orthorhombic Cu2S3Si [Cmc21] was studied in r2SCAN+rVV10, where its cell volume V equals 414.0 Å³ and its number of atoms in the cell equals 24.

Within r2SCAN meta-GGA, trigonal AlIn3Sr2 [P3m1] is found to have a volume of the unit cell (6 atoms) of 172.0 Å³.

monoclinic MoN6Ti5 [C2/m] was studied in r2SCAN meta-GGA, where its unit cell volume (24 atoms) equals 229.4 Å³.

Within r2SCAN+D3(BJ), triclinic C10H4O2Se4 [P-1] (remark: doubtful: the cell isn't fully relaxed) is found to have a volume of the unit cell of 557.8 Å³, a number of atoms in the cell of 40 and a volume per atom of 13.94 Å³.

tetragonal Ca5Se4Te [I4/m] was studied in PET-OMAD-S+D3(BJ) (machine-learned potential), where its unit-cell volume equals 504.9 Å³ and its number of formula units Z equals 2.

Ba2Al3GaO8 [P3] was studied in GGA-PBEsol, where its volume of the conventional unit cell equals 209.9 Å³ and its number of formula units Z equals 1.

tetragonal F8LiMn2Sr [I422] was studied in PBE+U, where its unit cell volume equals 323.5 Å³ and its number of atoms in the cell equals 24.

tetragonal Sb2ScV2Zr [I4mm] was studied in DFT-LDA, where its unit cell volume (Z = 2) equals 221.3 Å³ and its volume per atom equals 18.44 Å³.